Crystal	Space group	Functional	Remark	Result
Hf₅Zr₄N₁₀	P6₃/mmc	r2SCAN	-	magnetic moment per formula unit 0.00 μB
Co₂Ag₃Al	P2/m	PBE	another spin order may be lower	magnetic moment per formula unit 1.99 μB
MgCl2	Pnnm	r2SCAN	-	net magnetic moment per f.u. 0.00 Bohr magnetons
pyrite-type GeO₂	-	r2SCAN	-	net magnetic moment 0.00 μB per formula unit
YRu₂P₂	I4/mmm	r2SCAN	-	magnetic moment per formula unit 0.00 μB
CePtGa₃	I-4m2	LAK	another spin order may be lower	total spin moment 0.90 μB per formula unit
Rh₃Al₂B₂	Cmmm	r2SCAN	-	total magnetic moment per formula unit 0.00 μB
MoPt₂Te₆	C2/m	LDA	another spin order may be lower	total spin moment 1.86 μB/formula unit